crystal	space group	system	method	remark	result
Rb4Se3S	P3m1	-	PBE0	-	atomic volume 38.2 Å^3/atom
Na2Li2ZrO4	C2/m	-	r2SCAN	-	electron effective mass m_n* (density of states) 0.67 m0; effective density of states in the conduction band at 300 K 1.4e+19 cm⁻³; energy difference between the first and second conduction bands 0.41 eV; hole effective mass m_h* 2.5 m0; m_dh* 4.9 m0; effective valence band density of states (300 K) 2.7e+20 cm⁻³
ZrCr2	Cmcm	-	r2SCAN	-	E_form 0.13 eV/atom
Y6RhSn2	P-62m	-	r2SCAN	-	principal component of the electric field gradient at the rhodium site 12.6 ×10²¹ V/m²; electric field gradient asymmetry η at the rhodium nucleus 0.00; principal component of the electric field gradient at the tin site 6.98 ×10²¹ V/m²; electric field gradient asymmetry η at the tin nucleus 0.00
TbHo3S6	P21/m	interstitial H	HSE06	4f levels left out	(-1/+1) thermodynamic transition level above the valence band edge 1.57 eV; (-1/+1) thermodynamic transition level below the conduction band edge 0.33 eV
BaCuIn2	Cmcm	-	r2SCAN	-	Im ε_inter at ħω = 3 eV 15; Im ε_inter at ħω = 5 eV 4.9
CaMnGe2O7	C2	-	r²SCAN with spin–orbit coupling	-	orbital moment of Mn with magnetisation in the [1 0 −0.20] direction -0.022 Bohr magnetons
Cs3PmTm2S6	C2/m	-	r²SCAN+rVV10	-	atomic volume 28.6 Å^3/atom